Sc6AlN7 (space group I4/mmm, No. 139) (external pressure of 6 GPa) was studied in r2SCAN meta-GGA, where its lattice parameter a equals 3.134 angstrom, its c-axis length equals 30.78 angstrom, its D_calc equals 4.337 g cm⁻³, its mean nearest-neighbour distance equals 2.151 angstrom, its shortest Sc–neighbor distance in the first coordination shell equals 2.087 angstrom and its largest Sc–ligand distance in the first coordination shell equals 2.285 angstrom.

SrRhSn (space group P4/nmm, No. 129) (+1% uniaxial strain parallel to [110]) was studied in PBEsol+DMFT, where its largest long-lived d-shell local moment in the paramagnetic state equals 0.110 μ_B, its largest instantaneous d-shell magnetic moment equals 1.124 μ_B and its effective mass enhancement equals 1.093.